monoclinic Li2AgPSeS3 (No. 8) by DFT-r2SCAN => orientationally averaged effective hole mass (harmonic average) 1.063 m₀, max. Γ phonon freq. (computed cell) 524.2 cm⁻¹, formation energy referenced to the I-42m phases of Li2AgPS4 and Li2AgPSe4 2.348 meV/atom
trigonal SrRhO6I (No. 149) by PBEsol+U => orientationally averaged effective hole mass (harmonic average) 2.700 m₀